DFT results

At the DFT-r2SCAN level, HfSi [#63] shows a cell volume of 135.0 Å³ and a number of formula units Z of 4.
At the DFT (LDA) level, AgCuZnSiSe4 [#82] shows a unit-cell volume (16 atoms) of 346.4 Å³.
According to DFT-PBEsol, LuNbO4 [Cmmm] has a unit-cell volume of 152.3 Å³ and a number of atoms in the cell of 12.
At the DFT (LDA) level, AuCu3-type ScIn3 [Pm-3m] shows a unit cell volume of 85.19 Å³, a number of formula units Z of 1 and a volume per atom of 21.30 Å³.
At the DFT-r2SCAN level, IrPd6Pt9P2 [Cm] shows a conventional cell volume of 536.8 Å³ and a number of formula units Z of 2.
According to rVV10, CaThBr6 [#51] has a volume of the unit cell (16 atoms) of 472.8 Å³.
At the DFT-r2SCAN level, Ni3Bi2Te2 [#167] shows a unit cell volume (hexagonal axes) of 878.2 Å³, a number of atoms in the cell of 42 and a volume per atom of 20.91 Å³.
At the DFT (LDA) level, L11 CuNi shows a unit cell volume (hexagonal axes) of 62.99 Å³, a number of formula units Z of 3 and a volume per atom of 10.50 Å³.
According to PET-OMat-S (machine-learned potential), YNi2Zn [Pmma] has a volume of the conventional unit cell (Z = 2) of 129.0 Å³.
According to DFT-r2SCAN, Y2WMoSn2C [#8] has a unit cell volume of 285.3 Å³ and a number of atoms in the cell of 14.
According to DFT-r2SCAN, RbFeCl3 [#221] (remark: doubtful: the cells may be in different spin or electronic states, so their differences needn't come from the stated change) has a cell volume V of 119.8 Å³ and a number of formula units Z of 1.
According to DFT-PBEsol, HfTa3CN2 [#44] has a unit cell volume of 169.6 Å³ and a number of formula units Z of 2.
At the r2SCAN+rVV10 level, elpasolite Cs2AgScBr6 shows a conventional cell volume of 1299 Å³ and a number of atoms in the cell of 40.
At the DFT (LDA) level, InAlSe2 [P4/mmm] shows a unit cell volume of 87.75 Å³ and a number of formula units Z of 1.
According to DFT-PBEsol, HgMg3S3Se [R3m] has a volume of the unit cell (hexagonal axes, 24 atoms) of 578.3 Å³.
According to MACE-MPA-0 (machine-learned potential), Sc2NAs [#166] has a unit cell volume (hexagonal axes) of 186.2 Å³ and a number of formula units Z of 3.
According to HSE06+D3, NaCu2AsS4 [#121] has a cell volume V (Z = 2) of 309.0 Å³.
At the DFT-r2SCAN level, Nd2Ti2O7 [#4] shows a volume of the conventional unit cell (44 atoms) of 545.6 Å³.
At the DFT-HSE06 level, Ni2Mn3O8 [C2/m] shows a volume of the unit cell of 257.4 Å³ and a number of formula units Z of 2.
According to DFT-PBEsol, hexagonal LiO [P63/mmc] has a volume of the conventional unit cell (8 atoms) of 63.93 Å³.
According to DFT-r2SCAN, GaBNP [#156] has a unit cell volume of 96.89 Å³ and a number of formula units Z of 2.
According to DFT-r2SCAN, RbNbMoO6 [#9] has a volume of the conventional unit cell (36 atoms) of 572.0 Å³.
According to DFT-HSE06, GaSbO4 [#31] has a unit cell volume of 147.1 Å³, a number of formula units Z of 2 and a volume per atom of 12.26 Å³.
At the DFT-PBEsol level, Zn3S2Se [#156] shows a volume of the unit cell of 121.6 Å³, a number of atoms in the cell of 6 and a volume per atom of 20.27 Å³.